- Ti4TaSi3 (titanium tantalum silicide) (I4/mcm, No. 140): r²SCAN unit cell volume 495.7 Å³, number of atoms in the cell 32, volume per atom 15.49 Å³
- MgCd3ZnTe5 (R3m): r²SCAN conventional cell volume (hexagonal axes) 1008 Å³, number of atoms in the cell 30
- Sr3Sn4Sb (strontium tin antimonide) (Cmc21, No. 36): r²SCAN+rVV10 unit cell volume (32 atoms) 996.8 Å³
- AgCuS (Cmcm): PET-OMAD-S (machine-learned potential) volume of the unit cell (12 atoms) 211.2 Å³
- Sc4Ru7Si6 (scandium ruthenium silicide) (Im-3m, No. 229): r²SCAN unit cell volume (Z = 2) 510.0 Å³
- RbKNaSb (rubidium potassium sodium antimonide) (P63mc, No. 186): rSCAN unit cell volume (Z = 2) 317.9 Å³
- CaZrNb2O8 (calcium zirconium niobium oxide) (I-4m2, No. 119): rSCAN unit cell volume 330.8 Å³, number of atoms in the cell 24, volume per atom 13.78 Å³
- Mg4Cd3O7 (magnesium cadmium oxide) (C2/m, No. 12): GGA-PBE unit cell volume (Z = 2) 321.2 Å³
- TiSnTaSe6 (titanium tin tantalum selenide) (P3m1, No. 156): vdW-DF3-opt2 unit cell volume 207.6 Å³, number of atoms in the cell 9, volume per atom 23.06 Å³
- SnS (tin sulfide) (P63mc, No. 186): GGA-PBEsol volume of the conventional unit cell (4 atoms) 118.2 Å³, volume per atom 29.54 Å³
- 1T-HfS2 (P-3m1, No. 164): optB88-vdW cell volume 66.88 Å³, number of formula units Z 1
- Cd3Hg2S4Te (Imm2, No. 44): DFT-LDA unit cell volume 524.2 Å³, number of formula units Z 2
- Ge4Sn (R3m): GFN1-xTB (tight binding) conventional cell volume (hexagonal axes, 30 atoms) 774.9 Å³
- Sc3ZrP4 (scandium zirconium phosphide) (C2/m, No. 12): r²SCAN conventional cell volume 298.4 Å³, number of formula units Z 2
- Cu2NiO2 (P-3m1): r²SCAN unit cell volume 48.89 Å³, number of formula units Z 1
- cubic perovskite PbSnO3 (Pm-3m, No. 221): PET-OMAD-S (machine-learned potential) conventional cell volume 67.61 Å³, number of atoms in the cell 5
- LiAgSe (lithium silver selenide) (Cmme, No. 67): HSE unit-cell volume 265.9 Å³, number of atoms in the cell 12
- intermetallic Y4RhGa3 (Pmm2, No. 25): r²SCAN unit cell volume (Z = 1) 185.6 Å³
- Sn2Pb3Se3Te2 (R-3m, No. 166): GGA-PBEsol conventional cell volume (hexagonal axes) 883.2 Å³, number of atoms in the cell 30
- TaNi2Ge3 (tantalum nickel germanide) (P4/mmm, No. 123): HSE unit cell volume (6 atoms) 83.59 Å³
- intermetallic CaPd5 (P6/mmm, No. 191): r²SCAN unit cell volume (Z = 1) 107.4 Å³, volume per atom 17.90 Å³
- intermetallic BaAl2 (Fd-3m, No. 227): r²SCAN+rVV10 cell volume 607.7 Å³, number of atoms in the cell 24
- RbCdP (rubidium cadmium phosphide) (P63/mmc, No. 194): HSE volume of the unit cell 182.7 Å³, number of formula units Z 2
- RaLuCuSe3 (radium lutetium copper selenide) (Cmcm, No. 63): r²SCAN+rVV10 cell volume V 614.4 Å³, number of formula units Z 4